Bi3InTe6 in R3m, #160 | r²SCAN+rVV10 | phonon MFP at 50% of cumulative κ_L at 300 K from the Boltzmann transport equation with r2SCAN: 11.9 nm | isotopically pure average lattice thermal conductivity at 300 K (r2SCAN, BTE): 0.75 W/mK | four-phonon contribution to the total scattering rate of heat-carrying phonons at 300 K (BTE, r2SCAN): 12.0 % | phonon thermal conductivity κ_ph in the direction where it is highest, from the Boltzmann equation with r2SCAN at 300 K: 0.96 W/mK
Gd4Ga2O9 in P21/c | r2SCAN meta-GGA | phonon MFP at 50% of cumulative κ_L at 300 K from the Boltzmann transport equation with r2SCAN: 54.2 nm | four-phonon contribution to the total scattering rate of heat-carrying phonons at 300 K (BTE, r2SCAN): 7.3 %
Pt2SiS6 in R-3, #148 | r²SCAN+rVV10 | phonon MFP at 50% of cumulative κ_L at 300 K from the Boltzmann transport equation with r2SCAN: 155.0 nm | isotopically pure average lattice thermal conductivity at 300 K (r2SCAN, BTE): 41.10 W/mK | four-phonon contribution to the total scattering rate of heat-carrying phonons at 300 K (BTE, r2SCAN): 2.7 %
Gd2TiO5 in Pnma | r2SCAN meta-GGA | phonon MFP at 50% of cumulative κ_L at 300 K from the Boltzmann transport equation with r2SCAN: 71.9 nm | four-phonon contribution to the total scattering rate of heat-carrying phonons at 300 K (BTE, r2SCAN): 3.4 %